crystal, space group, system, theory, remark, calculated band gap [eV]
monoclinic Zr2Sn3Se10, C2/m, "2D sheet, 2-layer", HSE12s, -, 1.2
orthorhombic TlVF8, Amm2, "+2% strain along [001], no Poisson relaxation", evGW0@r2SCAN, -, 4.6
trigonal AlSi3C3N, P3m1, -, HSE06, -, 3.1
tetragonal TbAgOSe, P4/nmm, -, HSE06, 4f levels left out, 2.0
rhombohedral PrHf3F15, R3m, -, HSE06, 4f levels left out, 9.2
tetragonal Mg2Sc2Co, I4/mmm, -, HSE06, -, 0.0
monoclinic C6H14N4, C2/c, -, HSE06, -, 4.2
monoclinic C8H16N2S4, P2_1/c, -, HSE06, -, 4.3
triclinic C12H11CuIN3S2, P-1, -, r2SCAN+rVV10, -, 1.6
orthorhombic BiRh2O5, Cmcm, -, HSE06, -, 0.0
orthorhombic Ta6W5Nb, Immm, -0.5% biaxial strain parallel to (001), N12, -, 0.0
orthorhombic TiAgAu4, Pmmm, -, r2SCAN, -, 0.0
trigonal CsBaPuCl6, P-31c, -, HSE06, -, 3.7
Pb3S2Br2, -, "(001)-oriented film, about 8 Å thick, orientation given in the ordered crystal's axes, with iodine in place of the outermost bromine", r2SCAN, -, 2.1
monoclinic Sn2P2O7, C2/c, -, HSE06, -, 3.4
tetragonal SrAu2ZnIn, I-4m2, -, r2SCAN, -, 0.0